DFT results

Q: What does DFT (PBE) give for ScRh3B in Pm-3m?
A: The unit cell volume is 69.85 Å³ and the number of atoms in the cell is 5.